DFT results

Crystal  Symmetry  Theory  Remark  Result
Ti$_{3}$Co$_{3}$Si$_{2}$Ge  P-6  GGA-PBE  -  cell volume V (9 atoms) 118.9 Å³
CsPbSnI5  Fmmm  PET-MAD-S 1.6 (machine-learned potential)  -  cell volume V 2738 Å³; number of atoms in the cell 64; volume per atom 42.78 Å³
Mg4SnSiO8  F-43m  PBE+D3  -  cell volume V 593.2 Å³; number of formula units Z 4
(H3O)UVO6  P21/c  r2SCAN+rVV10  -  cell volume V 545.3 Å³; number of formula units Z 4
fcc elemental tantalum  -  spline MEAM (force field)  -  cell volume V 77.80 Å³; number of atoms in the cell 4
Be$_{8}$HfTi$_{3}$  Fmmm  r²SCAN  -  cell volume V 566.7 Å³; number of atoms in the cell 48
L12 scandium trialuminide  -  MACE-MPA-0 (machine-learned potential)  -  cell volume V 69.20 Å³; number of formula units Z 1; volume per atom 17.30 Å³
CaInSeS  R3m  r²SCAN  -  cell volume V (hexagonal axes, Z = 3) 295.9 Å³; volume per atom 24.66 Å³
KNaO  Cmmm  GGA-PBEsol  -  cell volume V (Z = 4) 246.4 Å³
Np$_{2}$AsP  P4/mmm  MACE-MPA-0 (machine-learned potential)  -  cell volume V 81.40 Å³; number of atoms in the cell 4
GaAlAs$_{2}$  P3m1  PET-OMAD-S (machine-learned potential)  -  cell volume V 182.5 Å³; number of atoms in the cell 8; volume per atom 22.82 Å³
Bi2PdHfSe6  P21  r2SCAN+rVV10  -  cell volume V (Z = 2) 515.2 Å³
Sn$_{2}$TiSe$_{4}$Te$_{2}$  C2/m  rev-vdW-DF2  doubtful: it relaxed to a cell whose proportions differ from the given one's by over 8%  cell volume V 510.5 Å³; number of atoms in the cell 18; volume per atom 28.36 Å³
InGa4SbP4  Cm  PET-MAD-S 1.6+D3(BJ) (machine-learned potential)  -  cell volume V 449.3 Å³; number of formula units Z 2
Ba$_{4}$BiTe$_{2}$Br  I4/mmm  HSE  -  cell volume V 695.9 Å³; number of atoms in the cell 16; volume per atom 43.49 Å³
Hf$_{4}$ZrSnN$_{8}$  Amm2  r²SCAN  -  cell volume V 336.3 Å³; number of formula units Z 2
CaMgAg$_{2}$  C2/m  r²SCAN  -  cell volume V (8 atoms) 182.9 Å³
BaRh2Ge2  I4/mmm  r²SCAN  -  cell volume V 214.0 Å³; number of formula units Z 2
Mg$_{3}$CdZr$_{4}$Zn$_{4}$  I4mm  HSE  -  cell volume V 473.0 Å³; number of formula units Z 2; volume per atom 19.71 Å³
NaCaOF  P4/mmm  r²SCAN  -  cell volume V 52.56 Å³; number of atoms in the cell 4
Mg$_{2}$KGaS$_{4}$  I-42m  HSE  -  cell volume V (16 atoms) 375.4 Å³; volume per atom 23.46 Å³
hexagonal diamond Si  P63/mmc  GGA-PBE  -  cell volume V 81.71 Å³; number of atoms in the cell 4; volume per atom 20.43 Å³
marcasite-type osmium diantimonide  -  PET-OMat-S (machine-learned potential)  -  cell volume V (6 atoms) 132.8 Å³
HfMnZn  Ama2  GGA-PBEsol  doubtful  cell volume V (Z = 8) 346.3 Å³
TaVW$_{2}$O$_{11}$  R3m  DFT-LDA  -  cell volume V (hexagonal axes) 639.7 Å³; number of atoms in the cell 45
Ti$_{2}$W$_{2}$NiCu$_{3}$  I4mm  GGA-PBE  -  cell volume V (16 atoms) 224.6 Å³
Fe9Ge2As  P63/mmc  r²SCAN  -  cell volume V 297.8 Å³; number of formula units Z 2
Cr$_{3}$C$_{2}$ (trichromium dicarbide)  Pnma  r2SCAN+D3  -  cell volume V (Z = 4) 175.8 Å³
Ta$_{3}$W$_{2}$Mo  Cmmm  r2SCAN+SOC  -  cell volume V 401.4 Å³; number of atoms in the cell 24
Co$_{4}$ZnGaN$_{2}$  P-6m2  HSE  -  cell volume V 80.09 Å³; number of atoms in the cell 8; volume per atom 10.01 Å³
ZrSiO4  F-43m  LAK  -  cell volume V 562.6 Å³; number of formula units Z 4
Al$_{2}$SbBi  P-4m2  MACE-MPA-0 (machine-learned potential)  -  cell volume V (Z = 1) 125.8 Å³